DFT results

ZrSi2-type HfSi2 (compare: mixture) was studied in RPBE against the same mixture relaxed again, where its energy in RPBE above the mixture of its competing phases equals -4 meV per atom.